Simulation summary

GeSi2Te4SeS (space group I212121); r2SCAN+rVV10; cell volume V (Z = 4) 1084 Å³